Calculated properties

HSE06+D3 run on Sb2SSe2, sheet, parallel-stacked bilayer, Se on top of S finished: lattice parameter a = 3.957 Å, average nearest-neighbor distance = 2.786 Å, out-of-plane distance between the outermost atoms = 16.17 Å, vertical separation of the two layer centers = 9.555 Å
r²SCAN with HSE06 band edges run on W on BP(110) (remark: this method failed a lab check: a barrier's change between two contacts on one III–V crystal; this method failed a lab check: a barrier's change between two nitrides or other such compounds on Si or Ge) finished: Schottky barrier to the conduction band = 1.17 eV, Schottky barrier to the valence band = 0.776 eV
r2SCAN run on BaPdZn2 [Cmcm] finished: EFG V_zz (Ba) = -8.16 ×10²¹ V/m², Ba-site field-gradient asymmetry parameter = 0.77, size of the Ba NMR quadrupolar coupling C_Q = 46.6 MHz, highest zero-field quadrupole resonance frequency of the Ba nuclei = 25.5 MHz, EFG V_zz (Pd) = 9.87 ×10²¹ V/m², Pd-site field-gradient asymmetry parameter = 0.53
r2SCAN run on SrLa2Ru [R3m] finished: unscreened Drude ħω_p = 2.02 eV, lowest bare plasma energy over all polarisations = 1.94 eV, lowest plasmon energy = 9.46 eV, solar-weighted absorptance of an optically thick sample = 47 %, T_vis of a 10 nm film = 27 %, spectral width of the hyperbolic regime = 0.00 eV
r²SCAN with HSE06 band edges run on CaAu5 on ZnO(10-10) (remark: this method failed its lab check) finished: Schottky barrier to the conduction band = -0.01 eV, Schottky barrier to the valence band = 2.51 eV
PET-OMat-S (machine-learned potential) run on InSbS4 [I-4] finished: c44 = 8.71 GPa, Poisson's ratio (Voigt–Reuss–Hill average) = 0.264, speed of sound (longitudinal, polycrystalline) = 2.362 km/s, polycrystalline shear wave velocity = 1.337 km/s, Debye temperature from elastic constants = 141.0 K
rev-vdW-DF2 run on In3TiSn2N2 [P3m1] finished: electronic DOS in a window of about ±0.2 eV centered on the Fermi energy = 0.429 states/eV per atom
r²SCAN shifted to the HSE06 gap run on NaMgCuH4 [P21/m] finished: long-wavelength refractive index = 2.03, high-frequency relative permittivity = 4.13, 589 nm refractive index = 2.12, long-wavelength Δn = 0.086, birefringence (λ = 589 nm) = 0.105, Abbe no. = 16